Computed values

[DFT-r2SCAN] FeEuOSe (No. 129): color coordinate L* = 59, color coordinate a* = 5, b* = 20, C* (CIELAB color) = 20
[DFT-r2SCAN] Ag7Cu (No. 166): color coordinate L* = 96, color coordinate a* = -1, b* = 9, C* (CIELAB color) = 9
[DFT-r2SCAN] AlPt2La (No. 194): color coordinate L* = 71, color coordinate a* = 12, b* = -2, C* (CIELAB color) = 12
[DFT-r2SCAN] Al2Cu9Nd (No. 141): color coordinate L* = 83, color coordinate a* = 6, b* = 6, C* (CIELAB color) = 8
[DFT-r2SCAN] Zn4Au4La3 (No. 71): color coordinate L* = 82, color coordinate a* = -1, b* = 5, C* (CIELAB color) = 5
[r²SCAN+rVV10] Hf2InTe4 (No. 10): color coordinate L* = 66, color coordinate a* = 3, b* = 3, C* (CIELAB color) = 4
[DFT-r2SCAN] Co4MgB4 (No. 137): color coordinate L* = 80, color coordinate a* = 0.00, b* = 0.00, C* (CIELAB color) = 0.00
[DFT-r2SCAN] LaMg3Pd2 (C2/m): color coordinate L* = 85, color coordinate a* = -2, b* = 14, C* (CIELAB color) = 14
[DFT-r2SCAN] In3Ni2Ba2 (No. 12): color coordinate L* = 77, color coordinate a* = 0.00, b* = 5, C* (CIELAB color) = 5
[DFT-r2SCAN] Ti6BTe2 (No. 189): color coordinate L* = 78, color coordinate a* = 2, b* = 6, C* (CIELAB color) = 6
[DFT-r2SCAN] Ti5Si2As2 (No. 64): color coordinate L* = 72, color coordinate a* = 3, b* = 0.00, C* (CIELAB color) = 3
[DFT-r2SCAN] Mg8IrAg2 (Immm): color coordinate L* = 81, color coordinate a* = -1, b* = -6, C* (CIELAB color) = 6
[DFT-r2SCAN] ScAg3Zn2 (P63/mmc): color coordinate L* = 80, color coordinate a* = 6, b* = 10, C* (CIELAB color) = 11
[DFT-r2SCAN] SnGa4Pt3La2 (No. 115): color coordinate L* = 77, color coordinate a* = 3, b* = 2, C* (CIELAB color) = 3
[DFT-r2SCAN] Al2MgSr2 (No. 71): color coordinate L* = 82, color coordinate a* = 0.00, b* = 7, C* (CIELAB color) = 7
[DFT-r2SCAN] Hf3CSb (Cmcm): color coordinate L* = 74, color coordinate a* = 1, b* = 7, C* (CIELAB color) = 7
[DFT-r2SCAN] GaInCaSr (No. 216): color coordinate L* = 81, color coordinate a* = 13, b* = 0.00, C* (CIELAB color) = 13
[DFT-r2SCAN] Zn4CuRh3Sr2 (No. 115): color coordinate L* = 80, color coordinate a* = 0.00, b* = 5, C* (CIELAB color) = 5
[DFT-r2SCAN] AuV3N (No. 221): color coordinate L* = 80, color coordinate a* = -3, b* = 6, C* (CIELAB color) = 7
[DFT-r2SCAN] GaPd2LaSi (No. 129): color coordinate L* = 78, color coordinate a* = 0.00, b* = 10, C* (CIELAB color) = 10
[DFT-r2SCAN] Rb2Au2Pb (C2/c): color coordinate L* = 73, color coordinate a* = 0.00, b* = 0.00, C* (CIELAB color) = 0.00
[DFT-r2SCAN] PdNiCa3 (No. 11): color coordinate L* = 79, color coordinate a* = 2, b* = 9, C* (CIELAB color) = 9
[DFT-r2SCAN] Sn2Zr (No. 180): color coordinate L* = 79, color coordinate a* = -2, b* = 2, C* (CIELAB color) = 3
[DFT-r2SCAN] V4Mn3Fe (Pmmm): color coordinate L* = 75, color coordinate a* = 1, b* = 0.00, C* (CIELAB color) = 1
[DFT-r2SCAN] TlCa3 (No. 225): color coordinate L* = 84, color coordinate a* = 2, b* = 0.00, C* (CIELAB color) = 2
[DFT-r2SCAN] Pt3Ni (No. 65): color coordinate L* = 89, color coordinate a* = 0.00, b* = 4, C* (CIELAB color) = 4
[DFT-r2SCAN] Sn3NiHf5 (No. 193): color coordinate L* = 74, b* = -1, C* (CIELAB color) = 3
[DFT-r2SCAN] Cu2LaBaAs2 (No. 164): color coordinate L* = 72, color coordinate a* = 2, b* = 7, C* (CIELAB color) = 8
[DFT-r2SCAN] In3Lu (No. 221): color coordinate L* = 89, color coordinate a* = -1, b* = 3, C* (CIELAB color) = 3
[DFT-r2SCAN] AuCu2 (No. 139): color coordinate L* = 86, color coordinate a* = 2, b* = 9, C* (CIELAB color) = 9
[DFT-r2SCAN] NbVWMo3 (P21/m): color coordinate L* = 81, color coordinate a* = 0.00, b* = 1, C* (CIELAB color) = 1
[DFT-r2SCAN] Zn9Au2Ca3 (No. 71): color coordinate L* = 86, color coordinate a* = 1, b* = 3, C* (CIELAB color) = 3